DFT results

InMnRh2 in P4/mmm, biaxial ε∥ = -1%, (001) plane / LAK / net magnetic moment μ 1.2 Bohr magnetons per atom
AgBeCuGeSe4 in I-4 / vdW-DF3-opt2 / mean atomic volume 22 Å^3/atom